Calculated properties

r2SCAN+rVV10 gives ZrNSe (space group P2₁/m) a formation energy of -1.42 eV/atom. DFT-HSE06 predicts that Na₂ScBiSe₂S₂ (space group P2/m) has a formation energy of -1.30 eV/atom. DFT-r2SCAN predicts that a random substitutional alloy of Zr₀.₅Hf₁.₅CuSb₃ (space group P4̄m2) has a formation energy of -0.43 eV/atom. optB86b-vdW gives ordered ZnTe₀.₂₅S₀.₇₅ (space group Pm) (remark: doubtful: it includes the strain energy of another functional's geometry) a formation energy of -0.68 eV/atom.